DFT results

- RePd₈ [I4/mmm, no. 139]: GGA-PBEsol volume of the unit cell (18 atoms) 260.5 Å³
- ZrSe₂ [R3̄m, no. 166]: GFN1-xTB (tight binding) (remark: doubtful: it relaxed to a cell whose proportions differ from the given one's by over 8%) conventional cell volume (hexagonal axes) 661.8 Å³, number of atoms in the cell 27
- TiAl₂ [P6/mmm, no. 191]: r²SCAN volume of the unit cell 47.70 Å³, number of atoms in the cell 3
- TaVSe₅ [Pm, no. 6]: PET-MAD-S 1.6 (machine-learned potential) volume of the conventional unit cell 196.5 Å³, number of atoms in the cell 7, volume per atom 28.07 Å³
- Hf2AlC MAX phase [P63/mmc]: r²SCAN cell volume V 132.4 Å³, number of formula units Z 2, volume per atom 16.55 Å³
- Ag₄In₄(TeO₄)(SO₄)₇ [Cm, no. 8]: HSE cell volume 1428 Å³, number of formula units Z 2, volume per atom 14.88 Å³
- Be₃B₇N₇Te₃ [P3̄, no. 147]: r²SCAN unit cell volume 1100 Å³, number of formula units Z 4
- Al12P10SbAs [Amm2]: GFN1-xTB (tight binding) conventional cell volume (Z = 2) 1040 Å³
- Ge6SiO8 [F-43m]: r²SCAN volume of the conventional unit cell (60 atoms) 962.4 Å³
- Sr₄MgZn₃Ge₄ [Imm2, no. 44]: r²SCAN unit cell volume 603.9 Å³, number of formula units Z 2
- CuIr2O5 [P2/m]: r²SCAN volume of the conventional unit cell 173.8 Å³, number of formula units Z 2
- GaSe₂ [P1̄, no. 2]: HSE06+D3 unit cell volume 145.2 Å³, number of atoms in the cell 6
- SrSc₂Te₄ [P2/m, no. 10]: GAM unit-cell volume 249.9 Å³, number of atoms in the cell 7
- MgZnSe2 [Imma]: DFT-LDA unit cell volume 610.5 Å³, number of formula units Z 8
- InI [Pm-3m]: TPSS conventional cell volume (2 atoms) 72.67 Å³
- Mn₃Cr₃Ge₂ [R32, no. 155]: r²SCAN unit cell volume (hexagonal axes, Z = 3) 274.7 Å³
- Cs4ZnCdSb2H2 [Pm]: AM05 unit-cell volume 370.2 Å³, number of formula units Z 1
- Mg₂SSe [R3m, no. 160]: SCAN cell volume (hexagonal axes) 290.1 Å³, number of formula units Z 3, volume per atom 24.18 Å³
- K₃VO₄ [I4̄2m, no. 121]: r²SCAN conventional cell volume (Z = 2) 296.3 Å³, volume per atom 18.52 Å³
- IrGe [Pnma]: r²SCAN conventional cell volume 125.5 Å³, number of atoms in the cell 8
- InGaS2Te [Cc]: r²SCAN unit cell volume (20 atoms) 582.6 Å³, volume per atom 29.13 Å³
- ZrNb₂Si₂ [P4/mbm, no. 127]: HSE unit-cell volume (Z = 2) 164.8 Å³
- TiMoPbC [P6₃mc, no. 186]: r²SCAN cell volume V 124.5 Å³, number of atoms in the cell 8, volume per atom 15.56 Å³
- Hf18C12Te5 [P-62m]: r²SCAN cell volume (Z = 1) 559.6 Å³
- SrLaAsS [R3m]: r²SCAN+D3(BJ)-ATM unit cell volume (hexagonal axes, 12 atoms) 344.2 Å³
- RuRh [Pmmn, no. 59]: MACE-MPA-0 (machine-learned potential) unit cell volume (Z = 2) 56.39 Å³, volume per atom 14.10 Å³
- ScZr₃N₅ [Cm, no. 8]: r²SCAN cell volume V (18 atoms) 236.5 Å³
- Ba₂SrHg₂ [P4/mbm, no. 127]: r²SCAN+rVV10 unit cell volume 393.5 Å³, number of formula units Z 2
- Ti₂WS₂Se₄ [P3m1, no. 156]: rev-vdW-DF2 conventional cell volume (Z = 1) 189.4 Å³
- NaTcO(AsO4) [C2/c]: r²SCAN volume of the conventional unit cell 393.3 Å³, number of atoms in the cell 32
- SrNiSi₄O₁₀ [P4/ncc, no. 130]: HSE unit cell volume (Z = 4) 868.5 Å³, volume per atom 13.57 Å³
- Ra₃H [P6₃22, no. 182]: r²SCAN unit cell volume (Z = 2) 402.7 Å³